HfV2SSe5 [No. 156] by r2SCAN (remark: another spin order may be lower) → magnetic moment 2.12 μB per formula unit
FeAg3 [No. 221] by LDA (remark: not the ground state) → magnetic moment 2.95 μB per formula unit
Pt2FeCo [No. 44] by LDA → magnetic moment 5.34 μB per formula unit
Sr2CoPtO6 [I4/m] by HISS (remark: another spin order may be lower) → magnetic moment 3.0 μB per formula unit
Li4SeO5 [No. 15] by r2SCAN → magnetic moment 0.00 μB per formula unit
PbFCl-type samarium oxide chloride by PBE (remark: 4f moments left out) → magnetic moment 0.00 μB per formula unit
Cu3Be2O5 [P42/mmc] by HSE06 → magnetic moment 0.00 μB per formula unit
Ag2FeNbO6 [R3] by PBE → magnetic moment 0.00 μB per formula unit